Computed values

## HfTaC2 (space group R-3m)
r2SCAN results
unit cell volume (hexagonal axes, Z = 3): 140.6 Å³

## PtPd4 (space group I4/m)
r2SCAN results
unit cell volume (Z = 2): 149.6 Å³

## RbCs2As (space group Fm-3m)
r2SCANh results
unit cell volume: 672.4 Å³
number of atoms in the cell: 16

## zinc blende gallium antimonide
PBEsol+D3(BJ) results
unit cell volume: 221.3 Å³
number of atoms in the cell: 8
volume per atom: 27.66 Å³

## Ta(BO3)(TeO3) (space group P31c)
r2SCAN+rVV10 results
unit cell volume: 227.3 Å³
number of atoms in the cell: 18

## LiNiAsO4 (space group Cmcm)
r2SCAN+U results
unit cell volume: 289.8 Å³
number of atoms in the cell: 28

## silica (space group C2)
PBEsol results
unit cell volume: 412.7 Å³
number of formula units Z: 8
volume per atom: 17.19 Å³

## SrPbHf2O6 (space group Amm2)
MACE-MPA-0 (machine-learned potential) results
unit cell volume (Z = 2): 285.3 Å³

## NaRhBi (space group Pnma)
r2SCAN results
unit cell volume: 266.8 Å³
number of formula units Z: 4
volume per atom: 22.23 Å³

## YRu2Cu2C (space group P4/mmm)
HSE06 results
unit cell volume (Z = 1): 86.24 Å³

## In3GaAlSb5 (space group Cm)
LDA results
unit cell volume (20 atoms): 626.8 Å³

## Ba2Ta2TeO10 (space group Pbca)
r2SCAN results
unit cell volume (60 atoms): 904.8 Å³

## Sc2SSe2 (space group P-6m2)
PBE results
unit cell volume: 127.1 Å³
number of formula units Z: 1
volume per atom: 25.43 Å³

## WMoSTe3 (space group Pmn2_1)
PET-OMAD-S+D3(BJ) (machine-learned potential) results
unit cell volume (12 atoms): 258.1 Å³
volume per atom: 21.51 Å³

## VPt3 (space group Pm-3m)
r2SCAN+rVV10 results
unit cell volume: 58.97 Å³
number of atoms in the cell: 4

## Hf2Nb2Rh (space group I4/mmm)
r2SCAN results
unit cell volume: 182.8 Å³
number of formula units Z: 2